Computed values

- ordered ScSi0.5Ge0.5 [Amm2], +3.38% shear deformation between [010] and [001]: N12-SX density of states within about 0.2 eV of the Fermi energy 0.373 states/eV per atom, average electron speed at the Fermi level 6.147 10⁵ m/s
- Bi5HgNa6 [Cmmm], (132)-oriented surface: r2SCAN meta-GGA work function Φ 3.51 eV
- AgIn0.733Al0.267O2 [R-3m], randomly mixed alloy: r2SCAN meta-GGA energy of mixing 32.4 meV atom⁻¹, regular-solution interaction parameter 0.663 eV per shared site, crystal density 7.02 g/cm3, volume expansion relative to Vegard's rule -0.1 %
- Zn9Mg2Ca [R-3m]: r2SCAN meta-GGA interband ε2 at 3 eV 12, interband ε2 at 5 eV 2.9